r²SCAN predicts that LaTi3VN5 [Pmmn] has a total spin moment per formula unit of 0.00 μB.
HSE06 gives rhombohedral BaTiO$_3$ a total spin moment per formula unit of 0.00 μB.
r²SCAN+rVV10 gives K2PbNpS4 [P2/m] a total spin moment per formula unit of 0.00 μB.
r²SCAN gives Nb1 Pd2 Pt1 [I4/mmm, no. 139] a total spin moment per formula unit of 0.00 μB.
r²SCAN gives Ce1 Ge3 Ir1 [I4mm, no. 107] a total spin moment per formula unit of 0.00 μB.
optB86b-vdW gives orthorhombic CoP a total spin moment per formula unit of 0.00 μB.
r²SCAN+rVV10 gives monoclinic NbTe2 [C2/m] a total spin moment per formula unit of 0.00 μB.
r²SCAN+rVV10 gives Pd2Te [Pnma] a total spin moment per formula unit of 0.00 μB.
PBE predicts that B1 Lu1 Ni4 [P6/mmm, no. 191] has a total spin moment per formula unit of 0.00 μB.
HSE06 gives YS2 [P21/c] a total spin moment per formula unit of 0.00 μB.
r²SCAN predicts that Be3 Ir1 [Immm, no. 71] has a total spin moment per formula unit of 0.00 μB.
rev-vdW-DF2 gives Cu1 F6 Zr1 [P$\bar{3}$, no. 147] (remark: another spin order may be lower) a total spin moment per formula unit of 1.00 μB.
r²SCAN gives Al2Ti2O7 [Cm] a total spin moment per formula unit of 0.00 μB.
HSE06 gives Ca3Mg5Si8O24 [P1] a total spin moment per formula unit of 0.00 μB.
r²SCAN gives Se3 Si5 Zr4 [P4mm, no. 99] a total spin moment per formula unit of 0.00 μB.
r²SCAN predicts that B4 Mn1 Nb2 Si1 V5 [P4/mcc, no. 124] has a total spin moment per formula unit of 0.00 μB.
r²SCAN+D4 predicts that As1 Cd1 [Pbca, no. 61] has a total spin moment per formula unit of 0.00 μB.
B3LYP gives 312 MAX phase Ti$_3$GeC$_2$ a total spin moment per formula unit of 0.00 μB.
LDA gives Mn2 Nb1 Sc1 [P4/mmm, no. 123] (remark: another spin order may be lower) a total spin moment per formula unit of 1.85 μB.
PBEsol gives La3 N1 Sn1 [R$\bar{3}$m, no. 166] a total spin moment per formula unit of 0.00 μB.
r²SCAN gives F8 Hg1 Mg1 Na4 [F$\bar{4}$3m, no. 216] a total spin moment per formula unit of 0.00 μB.
LDA predicts that Gd1 Pb2 Ru2 [I4/mmm, no. 139] (remark: another spin order may be lower) has a total spin moment per formula unit of 6.94 μB.
PBEsol gives TiCoIrCu [P4222] a total spin moment per formula unit of 0.50 μB.
optB86b-vdW gives Hg2 Th1 [P6$_3$/mmc, no. 194] a total spin moment per formula unit of 0.00 μB.
r²SCAN+rVV10 predicts that LaO(O3) [Pcca] (remark: the magnetic order is undecided) has a total spin moment per formula unit of 0.00 μB.
r²SCAN predicts that ThFe3Al2 [P6/mmm] has a total spin moment per formula unit of 0.00 μB.
r²SCAN predicts that In1 Mg3 [R$\bar{3}$m, no. 166] has a total spin moment per formula unit of 0.00 μB.
r²SCAN gives Al4 Co1 Ni2 Ru1 [R$\bar{3}$m, no. 166] (remark: another spin order may be lower) a total spin moment per formula unit of 1.64 μB.
r²SCAN+U predicts that LiNiAl2O4 [C2/m] has a total spin moment per formula unit of 0.00 μB.
HSE06 gives Ag1 Al6 Co5 [Cmmm, no. 65] (remark: another spin order may be lower) a total spin moment per formula unit of 4.85 μB.
r²SCAN gives B2 C1 La1 [Pmma, no. 51] a total spin moment per formula unit of 0.00 μB.
PBEsol gives Ga1 Mn3 Si2 Ti3 [P$\bar{6}$2m, no. 189] a total spin moment per formula unit of 0.00 μB.